Task: estimate the r2SCAN+rVV10 result for BaZnO2 (10-10) with a hexagonal Si3N4 (11-20) overlayer.
Answer: ideal work of separation 2.55 J/m², shortest nearest-neighbour distance across the interface 1.58 angstrom and dipole potential step across the interface 5.82 eV

Task: estimate the r2SCAN result for BaMg3Pt2 in C2/m, No. 12.
Answer: product of resistivity and electron mean free path along the least favourable axis 45.6 ×10⁻¹⁶ Ω m²